Computed values

[PET-OMat-S (machine-learned potential)] YSc₂AlN₄ in C2/m, no. 12: cell volume V (Z = 2) = 187.3 Å³, volume per atom = 11.71 Å³
[RPBE] NbAl₅ in P6₃22, no. 182: cell volume V (12 atoms) = 200.2 Å³, volume per atom = 16.68 Å³
[MACE-MPA-0 (machine-learned potential)] Ca₄AsSbO in I4mm, no. 107: cell volume V (14 atoms) = 349.5 Å³, volume per atom = 24.96 Å³
[r²SCAN] CaAl₄O₇ in C2/c, no. 15: cell volume V (48 atoms) = 596.1 Å³
[SevenNet-l3i5 (machine-learned potential)] KAg₂SbTe₄ in I4̄2m, no. 121: cell volume V = 589.0 Å³, number of atoms in the cell = 16, volume per atom = 36.81 Å³
[rVV10] Sn2SSe2Te in P3m1: cell volume V = 165.7 Å³, number of atoms in the cell = 6, volume per atom = 27.61 Å³
[r²SCAN] LaTi₃PbBi₃ in Fmmm, no. 69: cell volume V = 1580 Å³, number of atoms in the cell = 64, volume per atom = 24.69 Å³
[TM] GaAlB₂N₄ in Cm, no. 8: cell volume V = 132.4 Å³, number of formula units Z = 2